Calculated properties

Formula	Symmetry	Theory	Result
Zn3In2Te6	R3	r²SCAN+rVV10	elastic stiffness constant C11 66.7 GPa; elastic stiffness constant C12 27.6 GPa; elastic stiffness constant C13 16.7 GPa; elastic stiffness constant C33 79.2 GPa; elastic stiffness constant C44 15.1 GPa; elastic stiffness constant C14 0.0 GPa
In₂Pd₂Mg	P3̄m1, No. 164	r²SCAN	elastic stiffness constant C11 138 GPa; elastic stiffness constant C12 65.9 GPa; elastic stiffness constant C13 66.0 GPa; elastic stiffness constant C33 216 GPa; elastic stiffness constant C44 38.1 GPa; elastic stiffness constant C14 -2.1 GPa
CaTiV(PO4)3	Cc	r²SCAN+U	elastic stiffness constant C11 226 GPa; elastic stiffness constant C12 97.3 GPa; elastic stiffness constant C13 92.7 GPa; elastic stiffness constant C22 220 GPa; elastic stiffness constant C23 95.2 GPa; elastic stiffness constant C33 210 GPa
Bi4MgO9	P2/c	r²SCAN	elastic stiffness constant C46 -6.0 GPa
ZnCu₂SiTe₂S₂	C2, No. 5	r²SCAN	elastic stiffness constant C44 43.0 GPa; elastic stiffness constant C55 30.4 GPa; elastic stiffness constant C66 45.2 GPa; elastic stiffness constant C15 -13.1 GPa; elastic stiffness constant C25 2.2 GPa; elastic stiffness constant C35 10.8 GPa
Pd₅Zr	Cmmm, No. 65	r²SCAN	elastic stiffness constant C11 245 GPa; elastic stiffness constant C12 151 GPa; elastic stiffness constant C13 143 GPa; elastic stiffness constant C22 242 GPa; elastic stiffness constant C23 147 GPa; elastic stiffness constant C33 248 GPa
C18H30CdN4O6S2	P-1	r²SCAN+rVV10	elastic stiffness constant C11 35.0 GPa; elastic stiffness constant C12 11.5 GPa; elastic stiffness constant C13 15.4 GPa; elastic stiffness constant C22 35.3 GPa; elastic stiffness constant C23 9.9 GPa; elastic stiffness constant C33 31.4 GPa
Pd₂ZrMg	Fm3̄m, No. 225	r²SCAN	elastic stiffness constant C11 172 GPa; elastic stiffness constant C12 113 GPa; elastic stiffness constant C44 50.1 GPa